Calculated properties

Formula  Symmetry  Theory  Free path beyond which half of the heat is carried at 300 K by the Boltzmann equation in r2SCAN [nm]  Share of the heat-carrying phonons' scattering that is by four-phonon collisions at 300 K by the Boltzmann equation in r2SCAN [%]
CuPS  Pnma  r2SCAN+rVV10  151.4  9.0